Li4CuCl3 (space group Pm-3m, no. 221) was studied in r²SCAN+rVV10, where its density equals 2.42 g/cm³, its energy above competing phases equals 254 meV/atom and its cohesive energy equals 3.16 eV/atom.

Experimentally, HfB2 (P6/mmm) has a density of 11.2 g/cm³ (AlB2 type, X-ray density) and a cohesive energy of 7.24 eV per atom (hexagonal, atomization energy from thermochemical data at 298 K). AlB2-type hafnium diboride was studied in GGA-PBE, where its density equals 11.12 g/cm³, its energy above competing phases equals -341 meV/atom, its cohesive energy equals 7.31 eV/atom and its states at Fermi level equals 0.09 per eV per atom.